{"compound": "tilasite (CaMg(AsO4)F)", "system": "holes", "method": "r²SCAN + SOC", "remark": "The holes are so heavy that they may hop rather than move in bands, which the calculation assumes", "(PF/τ)_max (300 K) [×10¹⁰ W/(m K² s)]": 13, "(PF/τ)_max (600 K) [×10¹⁰ W/(m K² s)]": 21, "(PF/τ)_max (900 K) [×10¹⁰ W/(m K² s)]": 21}
{"compound": "CsK2Au3P2", "space_group": "R-3m", "method": "r²SCAN+rVV10", "volume per atom [Å^3/atom]": 27.1}
{"compound": "kesterite Ag2ZnSnTe4", "system": "(001) plane strained biaxially by +2.25%", "method": "r²SCAN", "strain perpendicular to the (001) plane [%]": -3.086}
{"compound": "Mg8InTe6Se3", "space_group": "P1", "method": "HSEsol", "theoretical bandgap energy [eV]": 1.29}